- BaRu<sub>2</sub>Ge<sub>2</sub> (space group Fddd), (010) facet, d<sub>slab</sub> = 13.1 Å: HSE06 density of states within about 0.2 eV of the Fermi level 0.401 states/eV per atom
- C₁₀H₈AgN₂O₁₀V₄ (space group P1̄, No. 2): r2SCAN+rVV10 field gradient Vzz (Ag) -24.7 ×10²¹ V/m², field gradient's asymmetry (Ag) 0.30
- CaLu2O4 (space group Pnma), at 300 K: r2SCAN median free path (heat carriers) 16 nm, median speed (heat carriers) 2.6 km/s, median lifetime (heat carriers) 4.6 ps
- MgThBr<sub>6</sub> (space group C2/m): r2SCAN+D3(BJ) volume 32.7 Å³ per atom